Calculated properties

formula & space group & functional & result \\
\hline
damiaoite (In$_2$Pt) & - & r2SCAN & unit cell volume (12 atoms) 263.1 Å³ \\
VAlO$_4$ & R$\bar{3}$ & r2SCAN & unit cell volume (hexagonal axes) 437.0 Å³; number of formula units Z 6; volume per atom 12.14 Å³ \\
ZnCl$_2$ & R$\bar{3}$m & rVV10 & cell volume V (hexagonal axes) 194.7 Å³; number of atoms in the cell 9; volume per atom 21.63 Å³ \\
InCuNi$_2$ & P4/mmm & r2SCAN & unit cell volume (Z = 1) 51.85 Å³ \\
GaB$_2$N$_2$As & P3m1 & PBE & cell volume 63.76 Å³; number of formula units Z 1 \\
TiIn$_2$CoN$_4$ & P$\bar{6}$m2 & PBEsol & cell volume V 103.2 Å³; number of atoms in the cell 8 \\
MoTaC$_2$ & P$\bar{6}$m2 & PBEsol & cell volume 42.81 Å³; number of atoms in the cell 4 \\
Ni$_2$Y$_2$O$_5$ & P4$_2$/m & PET-MAD-S 1.6 (machine-learned potential) & unit cell volume 205.4 Å³; number of atoms in the cell 18 \\
ZnS & P6$_3$mc & r2SCAN & conventional cell volume (32 atoms) 625.6 Å³; volume per atom 19.55 Å³ \\
ZnHgSSe & P3m1 & r2SCAN & conventional cell volume 194.6 Å³; number of formula units Z 2 \\
inverse spinel SnZn$_2$O$_4$ & Imma & HSE06 & unit cell volume 325.6 Å³; number of atoms in the cell 28 \\
hexagonal GaVC2 & P6_3mc & PBEsol & cell volume 95.52 Å³; number of formula units Z 2 \\
V4C3 & R-3m & r2SCAN & conventional cell volume (hexagonal axes, 21 atoms) 204.1 Å³ \\
Cd$_3$Mg$_2$TeS$_4$ & P2$_1$ & r2SCAN & unit cell volume 519.6 Å³; number of formula units Z 2; volume per atom 25.98 Å³ \\
PdCs$_2$I$_6$ & Fm$\bar{3}$m & r2SCAN+D3(BJ) & volume of the conventional unit cell 1462 Å³; number of atoms in the cell 36 \\
InK$_2$H$_5$ & P4/mmm & LDA & unit-cell volume (Z = 1) 128.5 Å³; volume per atom 16.07 Å³ \\
cubic vacancy-ordered double perovskite Rb$_2$TeI$_6$ & - & PBE & unit cell volume (36 atoms) 1695 Å³ \\
Sc$_4$SnTe$_7$ & P$\bar{3}$m1 & vdW-DF2 & unit-cell volume 409.0 Å³; number of formula units Z 1; volume per atom 34.08 Å³ \\
CoY$_2$Ge$_2$ & C2/m & r2SCAN & unit cell volume 396.4 Å³; number of formula units Z 4; volume per atom 19.82 Å³ \\
Rb4Ag2SbP & Amm2 & r2SCAN+rVV10 & volume of the unit cell (16 atoms) 539.8 Å³ \\
CdPbO$_2$ & P4mm & LDA & conventional cell volume (Z = 1) 67.15 Å³ \\
AgPdV$_2$ & P4/mmm & LDA & unit cell volume 54.99 Å³; number of formula units Z 1 \\
pyrite-type RuO$_2$ & - & PBEsol & cell volume V (Z = 4) 111.9 Å³; volume per atom 9.322 Å³ \\
Ni$_5$PdFeMn & P4/mmm & PET-OMat-S (machine-learned potential) & volume of the conventional unit cell (Z = 1) 94.08 Å³ \\
AlPtCoTi & F222 & PBEsol & conventional cell volume 214.3 Å³; number of atoms in the cell 16 \\
SnZnNaK & Pmmn & r2SCAN+rVV10 & volume of the conventional unit cell (Z = 4) 485.8 Å³ \\
Al$_3$Pd$_2$Sm & P6/mmm & SCAN & unit-cell volume 105.2 Å³; number of atoms in the cell 6 \\
Pd$_6$MgY & P4/mmm & PBEsol & unit-cell volume 126.6 Å³; number of atoms in the cell 8 \\
TaTe$_5$ & Cmcm & rev-vdW-DF2 & cell volume V 738.0 Å³; number of formula units Z 4 \\
Ru$_4$InCo & Pm & MACE-MPA-0 (machine-learned potential) & unit cell volume 86.74 Å³; number of atoms in the cell 6; volume per atom 14.46 Å³ \\
Sb$_4$Se$_2$STe$_3$ & Cm & PBEsol & volume of the unit cell 560.5 Å³; number of formula units Z 2; volume per atom 28.03 Å³ \\
RhFeSrAs$_2$ & C2 & PET-OMat-S (machine-learned potential) & unit cell volume 582.1 Å³; number of formula units Z 6 \\